Computed values

DFT (r2SCAN) run on Y4N2Se2S (C2/m) finished: volume of the conventional unit cell = 400.7 Å³, number of formula units Z = 2
BEEF-vdW run on Mg4PtZnGe2 (P-6m2) finished: volume of the conventional unit cell (Z = 1) = 153.7 Å³
DFT (r2SCAN) run on Li3TlSnSe4 (P-43m) finished: volume of the conventional unit cell (Z = 1) = 267.4 Å³
DFT (r2SCAN) run on Ca2AuIn7 (P-4m2) finished: volume of the conventional unit cell (10 atoms) = 267.1 Å³
MS2 run on SrMgPCl (P3m1) finished: volume of the conventional unit cell = 106.6 Å³, number of formula units Z = 1
DFT-PBEsol run on Nb4VMn5 (P4/mmm) finished: volume of the conventional unit cell = 134.0 Å³, number of formula units Z = 1
hybrid DFT (HSE06) run on Cs2SrH4 (I4/mmm) finished: volume of the conventional unit cell = 369.3 Å³, number of formula units Z = 2
DFT (r2SCAN) run on In5Ga2AlN8 (P3m1) finished: volume of the conventional unit cell = 222.5 Å³, number of formula units Z = 1
DFT-PBE run on body-centered cubic Ta finished: volume of the conventional unit cell (2 atoms) = 36.62 Å³
r²SCAN+D4 run on BiSc2Se3Br3 (P21/m) finished: volume of the conventional unit cell = 523.6 Å³, number of formula units Z = 2, volume per atom = 29.09 Å³
MACE-MPA-0 (machine-learned potential) run on Pb2ZrHfO6 (Fm-3m) finished: volume of the conventional unit cell = 585.2 Å³, number of formula units Z = 4
MACE-MPA-0 (machine-learned potential) run on CoAl2Si2 (C2/m) finished: volume of the conventional unit cell = 279.1 Å³, number of atoms in the cell = 20